First-principles data

At the r2SCAN level, SrAu9Zn2 (I41/amd) shows a distance to the convex hull of 15 meV/atom, an energy of cohesion of 3.28 eV atom⁻¹, a N(E$_{F}$) of 0.31 per eV per atom, an unrenormalized Sommerfeld coefficient γ$_{0}$ of 8.8 mJ/(mol K²), a theoretical density of 14.58 g/cm³ and a spin-orbit-corrected formation energy per atom of -0.320 eV atom⁻¹.

At the r2SCAN level, Al$_{2}$GaScN$_{4}$ (Cm, No. 8) shows a frequency of the lowest Γ-point optical mode (negative values denote imaginary frequencies) of 178.1 cm^-1, a linear CTE α$_{avg}$ (300 K) of 3.137 ×10⁻⁶ K⁻¹, a Grüneisen parameter at room temperature of 0.733, a Cp (300 K) of 133.84 J/(mol K) and a standard entropy at 298.15 K of 107.20 J/(mol K).

At the r2SCAN level, Al$_{2}$IrLa$_{8}$ (C2/m, No. 12) shows a distance to the convex hull of 31 meV/atom, an energy of cohesion of 4.51 eV atom⁻¹, a N(E$_{F}$) of 0.90 per eV per atom, an unrenormalized Sommerfeld coefficient γ$_{0}$ of 23.2 mJ/(mol K²), a theoretical density of 6.70 g/cm³ and a spin-orbit-corrected formation energy per atom of -0.344 eV atom⁻¹.

According to r2SCAN, Al$_{3}$PtMg (Pnma, No. 62) has a distance to the convex hull of 73 meV/atom, an energy of cohesion of 4.19 eV atom⁻¹, a N(E$_{F}$) of 0.25 per eV per atom, an unrenormalized Sommerfeld coefficient γ$_{0}$ of 2.95 mJ/(mol K²), a theoretical density of 5.63 g/cm³ and a spin-orbit-corrected formation energy per atom of -0.549 eV atom⁻¹.

According to a learned potential, harmonic, on a structure that the potential relaxed and DFT didn't, Ga$_{4}$Sc$_{3}$O$_{10}$ (R$\bar{3}$m, No. 166) has an ω$_{upper}$/ω$_{lower}$ of the lowest phonon gap (MLIP, 1 if none) of 1, a ZPE (MLIP) of 66.5 meV/atom and a vibrational entropy at 298 K from a machine-learning potential of 308 J/(mol K).

At the r2SCAN level, In$_{2}$Pt$_{3}$Pd$_{3}$ (Pmmm, No. 47) shows a distance to the convex hull of 10 meV/atom, an energy of cohesion of 4.73 eV atom⁻¹, a N(E$_{F}$) of 0.76 per eV per atom, an unrenormalized Sommerfeld coefficient γ$_{0}$ of 14.24 mJ/(mol K²), a theoretical density of 14.64 g/cm³ and a spin-orbit-corrected formation energy per atom of -0.443 eV atom⁻¹.

According to r2SCAN, Pt$_{6}$NiSc (P4/mmm, No. 123) has a distance to the convex hull of 21 meV/atom, an energy of cohesion of 5.94 eV atom⁻¹, a N(E$_{F}$) of 0.94 per eV per atom, an unrenormalized Sommerfeld coefficient γ$_{0}$ of 17.68 mJ/(mol K²), a theoretical density of 17.53 g/cm³ and a spin-orbit-corrected formation energy per atom of -0.565 eV atom⁻¹.

At the r2SCAN level, YP$_{3}$O$_{9}$ (C222$_{1}$, No. 20) shows a 50 K vibrational entropy of 16 J/(mol K), a 100 K vibrational entropy of 55 J/(mol K), a 200 K vibrational entropy of 136 J/(mol K), a 298 K vibrational entropy of 208 J/(mol K), a 600 K vibrational entropy of 377 J/(mol K) and a 1000 K vibrational entropy of 524 J/(mol K).

According to r2SCAN, CrZnTeO$_{6}$ (P$\bar{3}$1c, No. 163) has a 50 K vibrational entropy of 9.0 J/(mol K), a 100 K vibrational entropy of 36.0 J/(mol K), a 200 K vibrational entropy of 97.2 J/(mol K), a 298 K vibrational entropy of 154.8 J/(mol K), a 600 K vibrational entropy of 285.3 J/(mol K) and a 1000 K vibrational entropy of 393.3 J/(mol K).

According to harmonic phonons in HSE06+D3 (as a correction to r²SCAN+rVV10's), ZrPbO$_{3}$ (P2$_{1}$/c, No. 14) (element: Zr) (remark: relaxed again to an a axis 7% shorter than its try's) has an upper-to-lower edge frequency ratio of the lowest phonon band gap (HSE06, 1 if no gap) of 1, an E$_{ZPE}$ from HSE06 phonons of 60.8 meV/atom, a vibrational entropy at 298 K (HSE06) of 114.5 J/(mol K), a lattice heat capacity at 298 K from HSE06 harmonic phonons of 98.5 J/(mol K), an average vibrational frequency of Zr (HSE06) of 233 cm^-1 and an average Zr force constant calculated with the HSE06 hybrid functional of 358 N/m.

According to PBEsol+DMFT, Nb$_{2}$CaKO$_{6}$ (Cmmm, No. 65) has an electronic specific heat coefficient of 6.28 mJ/(mol K²).

At the r2SCAN level, Zn$_{5}$Ag (Amm2, No. 38) shows a distance to the convex hull of 8 meV/atom, an energy of cohesion of 1.73 eV atom⁻¹, a N(E$_{F}$) of 0.20 per eV per atom, an unrenormalized Sommerfeld coefficient γ$_{0}$ of 2.88 mJ/(mol K²) and a theoretical density of 8.25 g/cm³.

According to r2SCAN, SrCaCuGeSi2 (Fmmm) has a distance to the convex hull of 14 meV/atom, an energy of cohesion of 4.07 eV atom⁻¹, a N(E$_{F}$) of 0.13 per eV per atom, an unrenormalized Sommerfeld coefficient γ$_{0}$ of 1.80 mJ/(mol K²) and a theoretical density of 4.05 g/cm³.

According to r2SCAN, LaCaAsTe (R3m, No. 160) has a frequency of the lowest Γ-point optical mode (negative values denote imaginary frequencies) of 91.16 cm^-1, a linear CTE α$_{avg}$ (300 K) of 11.95 ×10⁻⁶ K⁻¹, a linear thermal expansivity normal to the c-axis at room temperature of 11.86 ×10⁻⁶ K⁻¹, a linear expansion coefficient α$_{∥c}$ at room temperature of 12.14 ×10⁻⁶ K⁻¹, a Grüneisen parameter at room temperature of 1.428 and a Cp (300 K) of 98.04 J/(mol K).

According to r2SCAN, Ba2Ca (Pnma) has a distance to the convex hull of 29 meV/atom, an energy of cohesion of 2.02 eV atom⁻¹, a N(E$_{F}$) of 0.98 per eV per atom, an unrenormalized Sommerfeld coefficient γ$_{0}$ of 6.93 mJ/(mol K²) and a theoretical density of 3.04 g/cm³.

According to r2SCAN, Nb12VAl3 (Pmmm) has a distance to the convex hull of 22 meV/atom, an energy of cohesion of 5.97 eV atom⁻¹, a N(E$_{F}$) of 1.05 per eV per atom, an unrenormalized Sommerfeld coefficient γ$_{0}$ of 39.5 mJ/(mol K²) and a theoretical density of 7.45 g/cm³.

At the PBEsol+DMFT level, Zn$_{3}$CoLa (Pm$\bar{3}$m, No. 221) (under an applied pressure of 10 GPa) shows an electronic specific heat coefficient of 14.615 mJ/(mol K²).

According to r²SCAN+U, Co(BF4)F (C2/c) has a 50 K vibrational entropy of 18.2 J/(mol K), a 100 K vibrational entropy of 51.1 J/(mol K), a 200 K vibrational entropy of 109.2 J/(mol K), a 298 K vibrational entropy of 154.7 J/(mol K), a 600 K vibrational entropy of 254.1 J/(mol K) and a 1000 K vibrational entropy of 337.4 J/(mol K).

According to r2SCAN, rock salt ZrAs has a distance to the convex hull of 65 meV/atom, an energy of cohesion of 5.55 eV atom⁻¹, a N(E$_{F}$) of 0.50 per eV per atom, an unrenormalized Sommerfeld coefficient γ$_{0}$ of 2.38 mJ/(mol K²) and a theoretical density of 6.78 g/cm³.

At the r2SCAN level, ilmenite BiAgO$_{3}$ shows a distance to the convex hull of 61 meV/atom, an energy of cohesion of 3.40 eV atom⁻¹, a N(E$_{F}$) of 0.15 per eV per atom, an unrenormalized Sommerfeld coefficient γ$_{0}$ of 1.80 mJ/(mol K²), a theoretical density of 8.23 g/cm³ and a spin-orbit-corrected formation energy per atom of -0.569 eV atom⁻¹. As measured, BiAgO3 (R-3) has a density of 8.18 g/cm³ (ilmenite-type, 296 K, from unit cell, neutron powder diffraction).

At the r²SCAN, harmonic level, Ni12Al11Si (P3) shows a r2SCAN ratio of the top to the bottom of the first phonon gap (1 if gapless) of 1.13, a phonon zero-point energy computed with the r2SCAN functional of 47.9 meV/atom and a harmonic vibrational entropy at 298 K from r2SCAN of 552 J/(mol K).

At the PBEsol+DMFT level, NbZrI$_{6}$ (C2/m, No. 12) shows an electronic specific heat coefficient of 65.800 mJ/(mol K²).

At the PBEsol+DMFT level, Co$_{6}$WTa (Pmm2, No. 25) (under biaxial strain of +2% in the (001) plane) shows an electronic specific heat coefficient of 51.000 mJ/(mol K²).

At the first-order quasi-harmonic phonons in HSE06 (with r²SCAN's k-mesh correction) level, Hf3RhO (Cmcm) shows an α$_{L}$ (directional avg., 300 K, HSE06) of 10.5 ×10⁻⁶ K⁻¹, a HSE06 Grüneisen parameter γ at room temperature of 2.31, a (∂P/∂T)_V at room temperature (HSE06) of 5.53 MPa/K, a Reuss bound on the bulk modulus at room temperature calculated with the HSE06 hybrid functional of 170.9 GPa, a heat capacity at constant pressure at 300 K by HSE06 of 120.5 J/(mol K) and a mean atomic volume at room temperature from the HSE06 hybrid functional with lattice vibrations included of 16.46 A^3/atom.